{"compound": "ScTa2Mn9", "space_group": "R-3m", "method": "r2SCAN meta-GGA", "resistivity–mean free path product along the worst axis [×10⁻¹⁶ Ω m²]": 49.7}
{"compound": "V2Ru3Si", "space_group": "Cmmm", "method": "r2SCAN meta-GGA", "relative change in magnetic moment per unit volumetric strain, (dM/M)/(dV/V)": 3.82, "bulk modulus [GPa]": 263}
{"compound": "ordered Na0.5Li1.5BF5", "space_group": "C2/m", "method": "G0W0+BSE", "binding energy of the first direct exciton [eV]": 2.136, "excitation energy of the lowest-lying bright excitonic state [eV]": 10.14, "refractive index at λ = 589 nm from the Bethe–Salpeter equation": 1.336}
{"compound": "ordered W0.5Mo0.5Si", "space_group": "P4mm", "system": "(110) slab, 13.4 Å film", "method": "optB86b-vdW", "remark": "doubtful: it includes the strain energy of another functional's geometry", "surface energy γ [J m-2]": 2.52}
{"compound": "FrPuSbO6", "space_group": "C2/m", "method": "r2SCAN meta-GGA", "unsigned on-site spin magnetic moment (Pu, w/ SOC) [μB]": 1.79, "spin contribution to the total magnetic moment with SOC [μB per formula unit]": 1.87}
{"compound": "Ga3S7", "space_group": "Cm", "method": "r²SCAN+rVV10", "volume [Å³/atom]": 23.1}
{"compound": "ordered HgSn0.5Si0.5P2", "space_group": "I-4", "method": "r2SCAN meta-GGA", "hole effective mass (harmonic mean over directions) [m0]": 0.189, "G_H [GPa]": 37.70, "E_Hill [GPa]": 96.74, "elastic stiffness coefficient c11 [GPa]": 108.6, "elastic stiffness coefficient c12 [GPa]": 54.90}
{"compound": "Ba", "space_group": "Im-3m", "system": "-1.5% biaxial strain in the (001) plane", "lab value": "unstrained Ba (bcc, Im-3m): band gap 0 eV (a metal, no gap)", "method": "HSEsol", "calculated electronic band gap [eV]": 0.00}
{"compound": "Sr2NH", "space_group": "Fd-3m", "method": "vdW-DF-cx", "remark": "doubtful: it includes the strain energy of another functional's geometry", "E_f [eV per atom]": -0.97}
{"compound": "CuScZrSe4", "space_group": "Imma", "system": "at 300 K", "method": "r2SCAN meta-GGA", "cubic force at classical thermal amplitudes (% of harmonic)": 21, "percent of heat-carrying phonon scattering due to four-phonon processes": 7, "100 × κ_C/(κ_P + κ_C)": 6}
{"compound": "Ca2YHfAs4", "space_group": "P2/m", "method": "r2SCAN meta-GGA", "plasma frequency ω_p [eV]": 2.91, "rms electron group velocity at E_F [×10⁵ m/s]": 5.00, "ρλ [×10⁻¹⁶ Ω m²]": 31.1, "smallest intraband plasma frequency [eV]": 2.32, "maximum Drude plasma frequency [eV]": 3.18, "resistivity–mean free path product along the best axis [×10⁻¹⁶ Ω m²]": 26.2}
{"compound": "ordered Sn0.5Ge0.5O2", "space_group": "Cmmm", "method": "DFT (PBEsol)", "shear modulus [GPa]": 105, "modulus of elasticity in tension [GPa]": 270}
{"compound": "YAg2GaS4", "space_group": "P1", "method": "r2SCAN meta-GGA", "energy separation between the two highest valence bands [eV]": 0.33}
{"compound": "MgTiO3 (10-14) (R-3)/BaNb2O6 (010) (C2221) stack", "method": "r²SCAN+rVV10 with HSE06 band edges", "valence band offset (film relative to the substrate) [eV]": -0.52, "conduction band offset (film relative to the substrate) [eV]": 0.40}
{"compound": "Cu2NiAsS4", "space_group": "I-42m", "system": "(100) slab, 13.0 Å film", "method": "DFT (PBEsol)", "E_vac − E_F [eV]": 5.10}
{"compound": "Mg3Hf2ZrN6", "space_group": "C2/m", "method": "r2SCAN meta-GGA", "high-frequency edge of the phonon DOS [cm-1]": 680, "highest zone-center longitudinal optical phonon frequency [cm-1]": 676, "average phonon frequency [cm-1]": 365, "Debye temperature from the mean phonon frequency [K]": 701, "widest gap in the phonon density of states [cm-1]": 0, "ZPE [meV per atom]": 68.0}
{"compound": "Zr4ZnAlN2", "space_group": "P-6m2", "method": "r2SCAN meta-GGA", "incompressibility [GPa]": 145}
{"compound": "NaTlFe2Cl8", "space_group": "C2/m", "method": "r²SCAN+U+rVV10", "m*_DOS (electrons) [m0]": 23, "N_C (300 K) [cm⁻³]": 2.8e+21, "energy distance to the next-lowest conduction band with the same spin orientation [eV]": 0.00, "hole effective mass m_h* [m0]": 10, "density of states effective mass of holes [m0]": 9.7, "effective density of states in the valence band at room temperature [cm⁻³]": 7.5e+20}
{"compound": "Sr8InAl2", "space_group": "Immm", "method": "r2SCAN meta-GGA", "net magnetization [T]": 0.018, "P(E_F) [%]": 28}
{"compound": "Sr2LaNbO6", "space_group": "P21/c", "method": "r2SCAN meta-GGA", "C11 [GPa]": 200, "C12 [GPa]": 113, "C13 [GPa]": 85.0, "C22 [GPa]": 217, "C23 [GPa]": 80.0, "C33 [GPa]": 219}
{"compound": "Ni6IrZn3", "space_group": "P21/m", "method": "r2SCAN meta-GGA", "average QTAIM atomic volume of Ni [Å³]": 11.1, "average QTAIM atomic volume of Ir [Å³]": 15.5, "average QTAIM atomic volume of Zn [Å³]": 11.0}
{"compound": "Sr2Au3Ga4Ge", "space_group": "P-4m2", "method": "r2SCAN meta-GGA", "width of the hyperbolic frequency range [eV]": 0.00, "average interband dielectric loss factor ε″ over the 800–2500 nm band": 46}
{"compound": "Sc2GeTe4", "space_group": "C2/m", "method": "DFT (PBEsol)", "remark": "without LO-TO splitting", "highest phonon wavenumber at q = 0 (without LO–TO splitting) [cm-1]": 241}
{"compound": "C16H13NO7Zn", "space_group": "P-1", "method": "r²SCAN+rVV10", "average Bader charge of N [e]": -1.29, "average Bader charge of H [e]": 0.26, "average Bader charge of Zn [e]": 1.40, "average Bader charge of C [e]": 0.33, "average Bader charge of O [e]": -1.26}
{"compound": "SrZn(SO4)2", "space_group": "R-3", "method": "r2SCAN meta-GGA", "maximum polar-mode LO frequency ω_LO [cm-1]": 1207}
{"compound": "AgCuIn10S16", "space_group": "P-4m2", "method": "r2SCAN meta-GGA", "r2SCAN-BTE phonon thermal conductivity at room temperature, maximised over all directions [W m⁻¹ K⁻¹]": 2.53}
{"compound": "Mg6RuGa2", "space_group": "P-62m", "method": "r2SCAN meta-GGA", "imaginary dielectric function ε_2 (interband only) at 0.5 eV": 83, "imaginary dielectric function ε_2 (interband only) at 0.75 eV": 74, "imaginary dielectric function ε_2 (interband only) at 1 eV": 64, "imaginary dielectric function ε_2 (interband only) at 1.25 eV": 34, "imaginary dielectric function ε_2 (interband only) at 1.5 eV": 33, "imaginary dielectric function ε_2 (interband only) at 2 eV": 24}
{"compound": "tetragonal TlSe", "space_group": "I4/mcm", "system": "holes", "method": "HSE06 with spin–orbit coupling", "(S²σ/τ)_max at room temperature [×10¹⁰ W/(m K² s)]": 2.9, "(S²σ/τ)_max at T = 600 K [×10¹⁰ W/(m K² s)]": 7.7, "(S²σ/τ)_max at T = 900 K [×10¹⁰ W/(m K² s)]": 13}
{"compound": "Co9Cu5", "space_group": "Amm2", "method": "MEAM (force field)", "G_H [GPa]": 63.27, "E_Hill [GPa]": 169.0, "isotropic Poisson ratio (VRH)": 0.335, "polycrystalline longitudinal sound velocity [km/s]": 5.394, "S-wave velocity of the polycrystalline material [km/s]": 2.685, "Debye temperature Θ_D from the average sound velocity [K]": 397.9}
{"compound": "ZnSnGe2O6", "space_group": "C2/c", "method": "HSE06 hybrid DFT", "calculated smallest valence-to-conduction band separation at the same k-point [eV]": 3.43, "bandgap calculated with spin–orbit coupling (SOC) [eV]": 3.32, "calculated lowest direct energy gap with spin–orbit effects [eV]": 3.42}
{"compound": "Cs3Np3ZrS8", "space_group": "R-3m", "method": "r²SCAN+rVV10", "m*_DOS (electrons) [m0]": 0.25, "N_C (300 K) [cm⁻³]": 3.1e+18, "energy distance to the next-lowest conduction band with the same spin orientation [eV]": 0.29, "separation between the spin-up and spin-down conduction band minima [eV]": 0.33, "hole effective mass m_h* [m0]": 1.1, "density of states effective mass of holes [m0]": 1.5}
{"compound": "ordered Ba1.5Sr1.5SbN", "space_group": "P63/mmc", "system": "Vac_Sr center", "method": "DD-RSH-CAM", "remark": "further charges may be stable", "E(+/2−) - E_VBM [eV]": 0.25, "E_CBM - E(+/2−) [eV]": 1.18}